First-principles data

crystal & symmetry & functional & result \\
\hline
tetragonal BiBa$_{4}$AsO & I4mm, tetragonal & PBEsol, harmonic & top of the phonon spectrum by PBEsol 349 cm⁻¹; most imaginary phonon (negative, or 0 if there is none) by PBEsol 0 cm⁻¹; frequency of the lowest optical phonon at the zone's centre by PBEsol (negative if imaginary) 38 cm⁻¹; harmonic heat capacity at 298 K by PBEsol 169.4 J/(mol K); mean frequency of Ba's vibrations by PBEsol 75 cm⁻¹; root-mean-square displacement of Ba along one axis at 298 K by PBEsol 0.146 Å \\
Mg2ZrBr6 & P3m1 & a learned potential, harmonic, at constant volume, on a structure that the potential relaxed and DFT didn't & harmonic heat capacity at 298 K by a learned potential 211.5 J/(mol K) \\
CsCl-type YTl & Pm-3m & r2SCAN, harmonic & ratio of the lowest phonon gap's upper edge to its lower (1 if there is no gap) by r2SCAN 1; zero-point energy by r2SCAN 16.1 meV per atom; vibrational entropy at 298 K by r2SCAN 100.0 J/(mol K) \\
monoclinic PbSr$_{2}$Na$_{2}$O$_{5}$ & C2, monoclinic & r2SCAN, quasi-harmonic to first order, at constant pressure, with the electrons' part, if any & heat capacity at constant pressure at 300 K by r2SCAN 220 J/(mol K) \\